Crystal & Symmetry & Theory & K0 [GPa] & experimental value \\
\hline
MgZr3 & Pmm2, no. 25 & PET-OMat-S (machine-learned potential) & 71 & - \\
CrMg2O4 & Fd-3m, no. 227 & DFT (r2SCAN) & 173 & - \\
As2In4PSb & R3m, no. 160 & MACE-MPA-0 (machine-learned potential) & 50 & - \\
zinc blende gallium antimonide & - & hybrid DFT (HSE06) & 53 & bulk modulus 57 GPa (zincblende) \\
Co2FeMg4 & I4/mmm, no. 139 & DFT (PBEsol) & 63 & - \\
CaCdClIO2Pb & Cm, no. 8 & DFT (PBEsol) & 36 & - \\
AsBaO6Ta & P312, no. 149 & DFT (r2SCAN) & 106 & - \\
CoSi2 & Cmce & DFT (r2SCAN) & 198 & CoSi2 (Fm-3m): bulk modulus 158 GPa (298 K, 660 Å film on Si(100), from fitted C11 and C12, Brillouin scattering) \\
As2C2LaTh3 & R-3m, no. 166 & DFT (PBEsol) & 118 & - \\
pyrite-type zinc diselenide & - & DFT (PBEsol) & 69 & - \\
Cs2Cu2O12W3 & P212121, no. 19 & r2SCAN+U & 33 & - \\
AuLa3Rh8 & R-3m, no. 166 & DFT (r2SCAN) & 150 & - \\
Ba2CuPtSb2 & P-6m2, no. 187 & DFT (r2SCAN) & 56 & - \\
Zr6PtP2 & P-62m & DFT (r2SCAN) & 139 & - \\
Ag2S6Sc2Zr & P-31m, no. 162 & DFT (r2SCAN) & 66 & - \\
HfTi2O6 & C2/m & DFT (r2SCAN) & 174 & - \\
B4Co2CrMg & Pmmm, no. 47 & DFT (PBEsol) & 192 & - \\
Nb2Rh2AsP & P21/m & DFT (PBEsol) & 238 & - \\
Cd2Se7Zn5 & R3m, no. 160 & DFT (PBEsol) & 60 & - \\
YPtGa5 & P4/mmm & DFT (r2SCAN) & 93 & - \\
B4MgSi & P6/mmm, no. 191 & PET-MAD-S 1.6 (machine-learned potential) & 166 & - \\
Hf2Zr & Cmcm & DFT (r2SCAN) & 106 & - \\
Ba2O6TaTi & P4/mmm, no. 123 & MACE-MPA-0 (machine-learned potential) & 145 & - \\
Mn5Ni3PdPt & Amm2, no. 38 & PET-OMat-S (machine-learned potential) & 139 & - \\
C3HfMoV & P-3m1, no. 164 & PET-OMAD-S (machine-learned potential) & 283 & - \\
MnNi4Zn3 & R-3m, no. 166 & DFT (r2SCAN) & 164 & - \\
barium zinc fluoride & Cmc21, no. 36 & r2SCAN0 & 64 & - \\
Mg2ZnTe3 & Cc & DFT (r2SCAN) & 41 & - \\
Al6SrZn2 & P4/mmm, no. 123 & DFT (r2SCAN) & 71 & - \\
Sr2CaLaSe4 & P2/m & r2SCAN+rVV10 & 55 & - \\
SbScTe3 & Pnma, no. 62 & r2SCAN+rVV10 & 28 & - \\
YNi2Si2 & P4/nmm & DFT (r2SCAN) & 148 & - \\